Computed values

SrFe2(P2O7)2 (P-1) by DFT-HSE06 -> calculated minimum direct band gap 4.03 eV
monoclinic RbBa2ReO6 (P2_1/c, monoclinic) by DFT-r2SCAN -> volumetric mass density 6.41 g cm⁻³, cohesive energy (E_coh) 5.40 eV per atom
monoclinic Rb2OsBr4F2 (C2/m, monoclinic) by r2SCAN+rVV10 shifted to the HSE06 gap -> calculated onset energy in excess of the band gap Eg 0.94 eV, direct absorption edge (α = 10 μm⁻¹) 3.18 eV, coefficient of direct absorption for 589 nm light 0.00 per μm, ideal solar cell efficiency η (thickness L = 0.5 μm, direct absorption) 4.6 %
NaNd3GeS7 (P63), (11-20) surface, ending in half a plane of Na2Ge2S2 over 2 S by DFT-r2SCAN (remark: 4f levels left out) -> position of filled surface states above the valence band edge 0.35 eV, isotropic part of the surface stress tensor (positive for tension) 1.3 N/m
rhombohedral K3Na3PbCl8 (R-3m, rhombohedral) by r2SCAN+rVV10 -> occupation n_3p per K atom 6.0, centre of gravity of the occupied K 3p states with respect to the top of the valence band -12.01 eV, occupation n_6s per Pb atom 1.9, centre of gravity of the occupied Pb 6s states with respect to the top of the valence band -5.79 eV, occupation n_6p per Pb atom 1.3, occupation n_3p per Cl atom 5.7
green phase Lu211 by r2SCAN shifted to the HSE06 gap -> long-wavelength index of refraction 2.04, clamped-ion dielectric permittivity ε(∞) 4.14, refractive index at 589 nm 2.09, birefringence Δn at long wavelengths 0.085, birefringence Δn at 589 nm 0.114, νd 26
In4P2AsSb (P3m1), -2% biaxial strain in the (0001) plane by DFT (LDA) -> calculated band gap Eg 0.0 eV
trigonal KSrBiCl6 (P-31c, trigonal) by DFT-HSE06 -> calculated minimum direct band gap 5.30 eV, calculated energy gap including spin-orbit interaction 4.09 eV, calculated SOC-corrected minimum direct gap 4.09 eV
orthorhombic AgCoF4 (Cmmm, orthorhombic) by r2SCAN+U -> energy above the convex hull 27 meV atom⁻¹, volumetric mass density 4.87 g cm⁻³
LiAg2NpSe4 (P2/m) by DFT-r2SCAN -> total DOS at the Fermi energy calculated with SOC 0.37 per eV per atom
In2VO5 (Pna21) by r2SCAN+U -> specific heat cv at 298 K 0.429 J/g·K
Si2GeSn (R-3m) by PET-MAD-S 1.6 (machine-learned potential) -> lowest zone-centre optic mode frequency (negative when imaginary) 51.13 1/cm
Lu3NiGa2Ge3 (P-62m) by DFT-r2SCAN -> DOS near EF (about ±0.2 eV) 0.451 states/eV per atom
rhombohedral CaSnB2S6 (R-3, rhombohedral) by r2SCAN shifted to the HSE06 gap -> long-wavelength index of refraction 2.47, clamped-ion dielectric permittivity ε(∞) 6.12, refractive index at 589 nm 2.93, birefringence Δn at long wavelengths 0.416, birefringence Δn at 589 nm 0.861, direct absorption edge (α = 1 μm⁻¹) 2.09 eV
hexagonal YGe2 (P6/mmm, hexagonal) by DFT-PBEsol -> volume 21 Å^3/atom
trigonal Zr2PdAu3Al2 (P3m1, trigonal) by DFT-r2SCAN -> volume 18 Å^3/atom
tetragonal Mg2TiCd (P4/mmm, tetragonal) by DFT-r2SCAN -> volumetric mass density 4.433 g cm⁻³, mean nearest-neighbour distance 2.985 Å, a-axis lattice constant 4.222 Å, c 4.390 Å, average Cd-site bond length (12 nearest neighbors) 3.025 Å
monoclinic Pd2Zn5 (C2/c, monoclinic) by DFT-r2SCAN -> electric field gradient Vzz at Pd -3.07 ×10²¹ V/m², EFG asymmetry parameter η at the Pd site 0.79, magnitude of the Pd quadrupole coupling constant 49.0 MHz, maximum palladium nuclear quadrupole resonance (NQR) frequency 13.4 MHz
Rb2KUF6 (P21/c) by r2SCAN+U -> occupation n_5f per U atom 3.3, centre of gravity of the occupied U 5f states with respect to the top of the valence band -0.10 eV, occupation n_2p per F atom 5.6, centre of gravity of the occupied F 2p states with respect to the top of the valence band -6.54 eV
AlB2-type CaSi2 (P6/mmm), at 2.5 GPa by HISS -> lowest zone-centre optic mode frequency (negative when imaginary) -114.9 1/cm
cubic ZrRuPdGa (F-43m, cubic) by PET-OMat-S (machine-learned potential) -> ΔHf -0.6 eV per atom
3R-CuCNS by DFT-PBEsol -> GH 17.04 GPa, aggregate Young's modulus Y (VRH) 46.50 GPa, c11 61.74 GPa, c12 36.26 GPa, c13 40.42 GPa
Li3LaBi2 (P-3m1) by HSE06 with spin–orbit coupling -> intrinsic Seebeck coefficient along the a axis at 300 K -33 μV K⁻¹, intrinsic Seebeck coefficient along the a axis at 600 K -39 μV K⁻¹, intrinsic Seebeck coefficient along the a axis at 900 K -39 μV K⁻¹, Seebeck coefficient along c at zero doping and T = 300 K 5 μV K⁻¹, Seebeck coefficient along c at zero doping and T = 600 K 27 μV K⁻¹, Seebeck coefficient along c at zero doping and T = 900 K 51 μV K⁻¹
Cu2CdSnTe2Se2 (Fmm2), Cd on Cu's site by a hydrogen-like model (on r2SCAN+rVV10's band mass) (remark: a hydrogen-like estimate) -> HSE06 donor ionization energy 0.01 eV, deepest defect level from the nearest band edge (HSE06) 0.01 eV
YAg2In (Fm-3m) by r2SCAN+SOC -> DOS near EF (about ±0.2 eV) 0.323 states/eV per atom, Fermi velocity averaged over the Fermi surface 7.584 10⁵ m/s
monoclinic zinc arsenate (P2_1/c, monoclinic), temperature: 300 K by DFT-r2SCAN -> median MFP of heat-carrying phonons 4.0 nm, median group velocity vg of the heat carriers 2.1 km/s, median τ of heat-carrying phonons 1.8 ps
tetragonal zinc bromide (I4_1/acd, tetragonal), Mn substituting for Zn (MnZn) by r2SCAN+rVV10 with HSE06 band edges (remark: further charges may be stable) -> 300 K emission peak width (FWHM) for capture of a CBM electron by the +1 charge state 0.36 eV
triclinic Li2CuW2O8 (P-1, triclinic) by DFT-r2SCAN -> root-mean-square displacement of Li along one axis at 298 K 0.115 Å, root-mean-square displacement of Cu along one axis at 298 K 0.089 Å, root-mean-square displacement of W along one axis at 298 K 0.066 Å, root-mean-square displacement of O along one axis at 298 K 0.086 Å
tetragonal TaIr2Cu (100) surface (I4/mmm, tetragonal), 7.9 Å thin film by DFT-r2SCAN -> calculated band gap Eg 0.0 eV
tetragonal Y2Ni3AlGe4 (P-4m2, tetragonal) by DFT-r2SCAN -> perceptual lightness L* 75, redness (a*) 0.00, yellowness (b*) 3, C* 3
orthorhombic SrNiAl3 (Pnma, orthorhombic) by DFT-r2SCAN -> plasma frequency ωp 3.40 eV, r.m.s. Fermi speed 4.71 ×10⁵ m/s, bulk resistivity × electron mean free path 21.6 ×10⁻¹⁶ Ω m², smallest intraband plasma frequency 2.79 eV, largest intraband plasma frequency 4.34 eV, resistivity–mean free path product along the best axis 14.2 ×10⁻¹⁶ Ω m²
orthorhombic FeSiB (131) surface (Cmcm, orthorhombic) by DFT-r2SCAN (remark: on (131), N next to Si, H to Fe) -> kinetic barrier to dissociative adsorption of NH3 gas with the r2SCAN meta-GGA 0.10 eV, kinetic barrier to dissociation of surface-bound NH3 with the r2SCAN meta-GGA 0.90 eV, energy of the NH3 dissociation transition state with the r2SCAN functional 0.095 eV